Simulation summary

formula  symmetry  theory  mass density [g/cm3]  crystal binding energy relative to isolated atoms [eV atom⁻¹]
actinium phosphide  P63/mmc, hexagonal  r2SCAN  6.79  5.16